Sc3PdN [Pm-3m, no. 221]
functional: r2SCAN
μ_0M_s: 0.18 T
DOS spin polarization at E_F: 23 %

NaAgHfF6 [P-31c, no. 163]
functional: r2SCAN
electron effective mass m*: 0.66 mₑ

ScGaN2 [Cmmm, no. 65]
functional: HSE06
calculated bandgap: 2.23 eV

CaCo2Ge2 [I4/mmm], neutral Co vacancy, Co-rich
functional: r2SCAN
formation energy before geometry optimization: 1.15 eV
net magnetic moment change Δμ: 0.2 Bohr magnetons